{"formula": "BaCoNiAs2 (barium cobalt nickel arsenide)", "sg": "I-4m2, #119", "xc": "r2SCAN meta-GGA", "unsigned quadrupole coupling constant (QCC) of Co [MHz]": 19.6, "highest-frequency Co NQR line [MHz]": 4.20, "EFG tensor eigenvalue Vzz for Ni [×10²¹ V/m²]": -0.79, "EFG asymmetry (Ni)": 0.04, "unsigned quadrupole coupling constant (QCC) of Ni [MHz]": 3.09, "highest-frequency Ni NQR line [MHz]": 1.54}
{"formula": "La2Pd4Pt2Si (lanthanum palladium platinum silicide)", "sg": "I4/mmm, #139", "xc": "r2SCAN meta-GGA", "unsigned quadrupole coupling constant (QCC) of Pd [MHz]": 136, "highest-frequency Pd NQR line [MHz]": 39.8, "EFG tensor eigenvalue Vzz for Si [×10²¹ V/m²]": -1.53, "EFG asymmetry (Si)": 0.00}
{"formula": "Ba2MgIn2P4 (barium magnesium indium phosphide)", "sg": "C2/m, #12", "xc": "r²SCAN+rVV10", "unsigned quadrupole coupling constant (QCC) of Mg [MHz]": 15.0, "highest-frequency Mg NQR line [MHz]": 4.51, "EFG tensor eigenvalue Vzz for In [×10²¹ V/m²]": 12.2, "EFG asymmetry (In)": 0.79, "unsigned quadrupole coupling constant (QCC) of In [MHz]": 228, "highest-frequency In NQR line [MHz]": 36.0}
{"formula": "YMgInGa intermetallic", "sg": "Pmmm, #47", "xc": "r2SCAN meta-GGA", "unsigned quadrupole coupling constant (QCC) of Ga [MHz]": 32.0, "highest-frequency Ga NQR line [MHz]": 17.5}
{"formula": "Sr6MgIn intermetallic", "sg": "I4/mmm, #139", "xc": "r2SCAN meta-GGA", "unsigned quadrupole coupling constant (QCC) of In [MHz]": 42.4, "highest-frequency In NQR line [MHz]": 7.07}
{"formula": "SrNi2P4 (strontium nickel phosphide)", "sg": "Fddd, #70", "xc": "r2SCAN meta-GGA", "unsigned quadrupole coupling constant (QCC) of Ni [MHz]": 7.16, "highest-frequency Ni NQR line [MHz]": 3.67, "EFG tensor eigenvalue Vzz for P [×10²¹ V/m²]": 7.25, "EFG asymmetry (P)": 0.93}
{"formula": "Y2ScNiCu2Al3", "sg": "Amm2, #38", "xc": "r2SCAN meta-GGA", "unsigned quadrupole coupling constant (QCC) of Cu [MHz]": 23.7, "highest-frequency Cu NQR line [MHz]": 12.0}
{"formula": "Sr2GaBiP (strontium gallium bismuth phosphide)", "sg": "P21/m, #11", "xc": "r²SCAN+rVV10", "unsigned quadrupole coupling constant (QCC) of Bi [MHz]": 408, "highest-frequency Bi NQR line [MHz]": 66.1, "EFG tensor eigenvalue Vzz for P [×10²¹ V/m²]": 5.25, "EFG asymmetry (P)": 0.58}
{"formula": "Fe6NiGe (iron nickel germanide)", "sg": "C2/m, #12", "xc": "r2SCAN meta-GGA", "unsigned quadrupole coupling constant (QCC) of Ge [MHz]": 5.85, "highest-frequency Ge NQR line [MHz]": 0.975}
{"formula": "CsRbAu2ZrTe4", "sg": "P2, #3", "xc": "r²SCAN+rVV10", "unsigned quadrupole coupling constant (QCC) of Rb [MHz]": 5.13, "highest-frequency Rb NQR line [MHz]": 2.59, "EFG tensor eigenvalue Vzz for Zr [×10²¹ V/m²]": 1.27, "EFG asymmetry (Zr)": 0.04, "unsigned quadrupole coupling constant (QCC) of Zr [MHz]": 5.42, "highest-frequency Zr NQR line [MHz]": 1.63}
{"formula": "CaTi(SO4)3", "sg": "R3c, #161", "xc": "r2SCAN meta-GGA", "unsigned quadrupole coupling constant (QCC) of Ti [MHz]": 5.63, "highest-frequency Ti NQR line [MHz]": 1.21, "EFG tensor eigenvalue Vzz for S [×10²¹ V/m²]": -4.08, "EFG asymmetry (S)": 0.35, "unsigned quadrupole coupling constant (QCC) of S [MHz]": 6.85, "highest-frequency S NQR line [MHz]": 3.50}
{"formula": "ZnNiF5 (zinc nickel fluoride)", "sg": "C2/c, #15", "xc": "r²SCAN+U", "unsigned quadrupole coupling constant (QCC) of Ni [MHz]": 37.3, "highest-frequency Ni NQR line [MHz]": 18.7}
{"formula": "NaBiIn4S8 (sodium bismuth indium sulfide)", "sg": "R3m, #160", "xc": "r²SCAN+rVV10", "unsigned quadrupole coupling constant (QCC) of Bi [MHz]": 101, "highest-frequency Bi NQR line [MHz]": 16.9}
{"formula": "NaThO(AsO4)", "sg": "C2/c, #15", "xc": "r2SCAN meta-GGA", "unsigned quadrupole coupling constant (QCC) of Th [MHz]": 3137, "highest-frequency Th NQR line [MHz]": 928, "EFG tensor eigenvalue Vzz for As [×10²¹ V/m²]": -1.56, "EFG asymmetry (As)": 0.66, "unsigned quadrupole coupling constant (QCC) of As [MHz]": 11.7, "highest-frequency As NQR line [MHz]": 6.28}
{"formula": "ordered K0.5Na0.5CdBr3", "sg": "R3, #146", "xc": "r²SCAN+rVV10", "unsigned quadrupole coupling constant (QCC) of Na [MHz]": 0.571, "highest-frequency Na NQR line [MHz]": 0.286}
{"formula": "Dion–Jacobson RbSr2Ta3O10", "xc": "r2SCAN meta-GGA", "unsigned quadrupole coupling constant (QCC) of Sr [MHz]": 14.7, "highest-frequency Sr NQR line [MHz]": 2.44}